Q: What does MACE-MPA-0 (machine-learned potential) give for ordered Sn0.5Si0.125Ge0.375 in R3m (under uniaxial strain of +1.5% in the [0001] direction)?
A: The energy difference ΔE with respect to the unstrained lattice is 1.268 meV/atom and the axial stress under uniaxial loading (tensile positive) is 0.942 GPa.

Task: estimate the r²SCAN + spin-orbit coupling result for ScPO4 in Cmcm.
Answer: VB spin splitting 0.00 meV, spin-splitting parameter α of the valence band 0.00 eV Å, CB spin splitting 0.00 meV and conduction-band spin-splitting coefficient α 0.00 eV Å

Task: estimate the r²SCAN+rVV10 result for YbNaCs2I6 in Fm-3m.
Answer: Drude plasma energy ħΩ_p 0.61 eV, rms electron group velocity at E_F 1.00 ×10⁵ m/s, resistivity–mean free path product (ρλ) 148 ×10⁻¹⁶ Ω m² and transport spin polarization -64 %

Task: estimate the HSE06 hybrid DFT result for AlGaNiO4 in Imma.
Answer: calculated E_g (direct) 3.80 eV